Computed values

Formula	Space group	Case	Theory	Remark	Result	experiment
Al<sub>2</sub>NP	Pmn2<sub>1</sub>	at 12 GPa	DFT-LDA	-	average volume per atom 13.1 Å³ per atom	-
lanthanum tin phosphide La<sub>4</sub>Sn<sub>2</sub>P	C2/m	-	r2SCAN meta-GGA	-	mean Bader atomic volume of lanthanum 27.6 Å3; mean Bader atomic volume of tin 40.7 Å3; mean Bader atomic volume of phosphorus 31.7 Å3	-
KAgN<sub>2</sub>S<sub>6</sub>	R3m	-	DFT-LDA	doubtful: it includes the strain energy of another functional's geometry	E<sub>form</sub> 0.16 eV per atom	-
ZnAl<sub>2</sub>S<sub>4</sub>(100) (Fd-3m)/HfZrO<sub>4</sub>(001) (P2<sub>1</sub>) [ferroelectric hafnia (100)] heterojunction	-	-	r2SCAN+rVV10 with HSE06 band edges	-	valence band step from the substrate to the film 1.49 eV; conduction band step from the substrate to the film -0.81 eV	-
indium tungsten oxide In<sub>2</sub>WO<sub>6</sub>	P4<sub>2</sub>/mnm	-	r2SCAN meta-GGA	-	ε<sub>s</sub> 27.2	-
orthorhombic perovskite terbium orthoferrite	-	-	r2SCAN+U	4f levels left out	energy above the convex hull 0.0 meV/atom; calculated density 7.69 g cm⁻³; total magnetization excluding 4f moments 0.00 μB per formula unit	density = 7.66 g/cm³ (orthorhombic perovskite)
NaPtRhO4	Imma	-	HSE06 hybrid DFT	-	calculated minimum direct band gap 2.88 eV; bandgap calculated with spin–orbit coupling (SOC) 2.90 eV; calculated minimum direct band gap with spin-orbit coupling 2.90 eV	-
IrAg	P2/m	no spin	r2SCAN meta-GGA	-	E<sub>form</sub> 0.07 eV per atom	-
novgorodovaite (Ca<sub>2</sub>(C<sub>2</sub>O<sub>4</sub>)Cl<sub>2</sub>·2H<sub>2</sub>O)	-	(021) surface plane, terminated by O<sub>2</sub>Cl over C, from the bulk band edges	HSE06 hybrid DFT	-	conduction band minimum below the vacuum level 3.12 eV	-
AgInSiS<sub>4</sub>	I-4	at 300 K	r2SCAN meta-GGA	-	median heat-carrier MFP 65 nm; median velocity of the phonons responsible for heat conduction 1.8 km/s; thermal-conductivity-weighted median phonon lifetime 26 ps	-
Cu<sub>4</sub>ZnCdAl<sub>2</sub>Te<sub>8</sub>	Amm2	-	r2SCAN meta-GGA	-	average volume per atom 27.8 Å³ per atom	-
Tl3WO7	Cmcm	-	r2SCAN meta-GGA	-	Im ε<sub>inter</sub> at ħω = 3 eV 3.1; Im ε<sub>inter</sub> at ħω = 5 eV 7.3	-